* CaAg2VO4 (space group P42/mcm): r²SCAN+U unit cell volume (Z = 2) 257.1 Å³
* rhombohedral Lu2NiMnO6 (space group R3): r²SCAN+U unit cell volume (hexagonal axes) 329.4 Å³, number of formula units Z 3, volume per atom 10.98 Å³
* tetragonal BaCaTi2O6 (space group I4mm): r²SCANh unit cell volume 247.2 Å³, number of atoms in the cell 20
* ScAg (space group Cmcm): PET-OMAD-S (machine-learned potential) unit cell volume (Z = 4) 158.4 Å³, volume per atom 19.80 Å³
* α-lithium nitride: revPBE+D3 unit cell volume 39.96 Å³, number of formula units Z 1
* zinc-blende BeSe (space group F-43m): PET-MAD-S 1.6 (machine-learned potential) unit cell volume 137.7 Å³, number of formula units Z 4
* cubic Sr2HgWO6 (space group Fm-3m): HSE06 hybrid DFT unit cell volume (Z = 4) 576.8 Å³, volume per atom 14.42 Å³
* tetragonal silver tungsten sulfide (Ag2WS4) (space group I-4): r2SCAN meta-GGA unit cell volume 332.2 Å³, number of formula units Z 2, volume per atom 23.73 Å³